Calculated properties

crystal  space group  system  method  remark  result  experiment
NbCuSi2  P4/nmm  -  DFT-r2SCAN  -  plasma frequency 2.3 eV; rms electron speed at E_F 0.40 ×10⁶ m/s; logarithmic moment ω_ln of the Eliashberg function 30 meV; ħω̄_2 36 meV; λ⟨ω²⟩ 170 meV²; λ-weighted median phonon energy 38 meV  -
RuPdP  F-43m  -  optB88-vdW  -  density of states within about 0.2 eV of the Fermi energy 0.432 states/eV per atom; mean Fermi speed 6.632 10⁵ m/s  -
Pd3PtIn4  R-3m  -  DFT-r2SCAN  -  abs. cross section per particle volume (small sphere in water, 400–700 nm) 28 μm²/μm³; abs. cross section per particle volume (small sphere in water, 700–1350 nm) 3.9 μm²/μm³  -
C54 TiGe2  Fddd  at 600 K  DFT-r2SCAN  -  3rd-order/2nd-order force ratio in percent for thermal displacements with classical statistics 22; percent of heat-carrying phonon scattering due to four-phonon processes 12; percentage contribution of tunneling to thermal conductivity 4  -
TaOSe  P21/c  -  DFT-HSE06  -  calculated minimum direct energy gap 0.62 eV; calculated band-gap energy (incl. SOC) 0.54 eV; calculated smallest same-k valence-to-conduction gap with SOC 0.54 eV  -
K2SiSeS2  C2/m  -  r2SCAN+rVV10  -  effective hole mass parallel to b 1.5 m0; hole effective mass at 19 degrees from the direction perpendicular to the ab plane 1.7 m0; hole effective mass at 19° from the a axis 7.5 m0  -
C5H9Al3FN2O12P3  P-1  -  r2SCAN+rVV10  -  number of electrons in occupied 2p states per C atom 2.9; barycentre of the filled part of the C 2p band referenced to the valence band edge E_v -4.72 eV; number of electrons in occupied 3p states per P atom 1.1; barycentre of the filled part of the P 3p band referenced to the valence band edge E_v -5.50 eV; number of electrons in occupied 2p states per O atom 5.1; barycentre of the filled part of the O 2p band referenced to the valence band edge E_v -3.08 eV  -
K2MnSnF6  R-3  -  r2SCAN+U  -  electron effective mass for density of states calculations 1.3 m0; effective density of states in the conduction band at 300 K 3.9e+19 cm^-3; energy offset of the next same-spin conduction band 0.44 eV; hole mass 2.5 m0; hole DOS effective mass 4.8 m0; effective density of states for holes at T = 300 K 2.7e+20 cm^-3  -
K2SiO3  P21/c  -  DFT-PBEsol  -  E_f -2.4 eV per atom  K2SiO3 (orthorhombic): formation enthalpy -1542 kJ/mol
MnPd3Zn4  P4/mmm  -  DFT-r2SCAN  -  density of states within about 0.2 eV of the Fermi energy 0.415 states/eV per atom; spin polarisation of the electronic states near the Fermi level -11.78 %; highest spin moment of any atom 3.516 Bohr magnetons  -
KSrAsO4  P212121  -  DFT-r2SCAN  -  electron mass parallel to the a-axis 0.45 m0; electron effective mass along c 0.47 m0; m_e*[010] 0.49 m0  -
awaruite (Ni3Fe)  -  -2% [110] uniaxial strain  DFT-HSE06  -  density of states within about 0.2 eV of the Fermi energy 0.186 states/eV per atom; spin polarisation of the electronic states near the Fermi level 15.43 %; highest spin moment of any atom 3.564 Bohr magnetons; E(ε) − E(0) 4.300 meV per atom; uniaxial stress (tension positive) -5.955 GPa  unstrained Ni3Fe (Cu3Au type, Pm-3m): ordered moment 2.97 μB (for Fe, ordered, neutron diffraction)
CaMg2(SO4)3  P63/m  -  r2SCAN + SOC  -  spin splitting of the valence band 0.00 meV; k-linear spin-splitting coefficient of the valence band 0.00 eV Å; energy separation of the spin-split conduction bands 0.00 meV; spin-splitting coefficient α_CB 0.00 eV Å  -
Li4ZnAl3  P-4m2  -  DFT-r2SCAN  -  nearest-neighbour Li–Li distance 2.66 Å; minimum lithium–zinc bond distance d_min 2.66 Å; minimum lithium–aluminum bond distance d_min 2.68 Å; nearest-neighbour Al–Al distance 2.73 Å  -
SrTaF7  P21/m  electrons  r2SCAN + SOC  The electrons are so heavy that they may hop rather than move in bands, which the calculation assumes  600 K Seebeck coefficient when doped to 1e+18 carriers per cubic centimeter -840 uV/K; 600 K Seebeck coefficient when doped to 1e+19 carriers per cubic centimeter -641 uV/K; 600 K Seebeck coefficient when doped to 1e+20 carriers per cubic centimeter -443 uV/K; 600 K Seebeck coefficient when doped to 1e+21 carriers per cubic centimeter -242 uV/K  -
K3In2I5  C2/m  -  r2SCAN+rVV10  -  energy above hull (E_hull) 31 meV per atom; E_coh 2.73 eV per atom; mass density 3.85 g/cc; energy of formation including the spin-orbit interaction -1.178 eV per atom  -
hexagonal dicerium trioxide  -  -  r2SCAN+U  -  total magnetic moment per atom 0.0 μB per atom  -
La2Fe2Co15  R-3m  -  DFT-r2SCAN  -  plasma frequency ω_p 3.08 eV; root-mean-square Fermi velocity 2.56 ×10⁵ m/s; interconnect figure of merit ρλ 18.8 ×10⁻¹⁶ Ω m²; minimum unscreened plasma frequency 3.02 eV; largest intraband plasma frequency 3.20 eV; product of bulk resistivity and mean free path (ρ_0λ) along the optimal axis 17.3 ×10⁻¹⁶ Ω m²  -
ordered Cd0.8Zn0.2Se  R3m  Se-on-Cd antisite, 3a position with (x, y, z) = (0, 0, 0.4)  r2SCAN+rVV10 with HSE06 band edges  -  (−/2−) charge transition level above the VBM 1.39 eV; (−/2−) charge transition level below the CBM 0.18 eV  -
DyBi2O4I  P4/mmm  substitutional Fe impurity at the Dy site  DFT-HSE06  4f levels left out  (0/−) charge transition level above the VBM 1.07 eV; (0/−) charge transition level below the CBM 1.10 eV  -
Sc3IrO  R-3c  -  DFT-r2SCAN  -  optical dielectric constant (real part, 633 nm) 4.6; dielectric loss factor ε″ at 633 nm wavelength 10  -
Y3S4  Cmmm  -  DFT-r2SCAN  -  CIELAB lightness L* 38; a* (CIELAB colour) 0.00; CIELAB b* (+ yellow, − blue) -12; C* value in CIELAB color space 12  -
Ni3GaGe3  R-3  -  DFT-r2SCAN  -  average volume per atom 14 A^3/atom  -
η′-Cu6Sn5  -  (510) slab  DFT-r2SCAN  -  surface energy per unit area 0.9 J m⁻²  -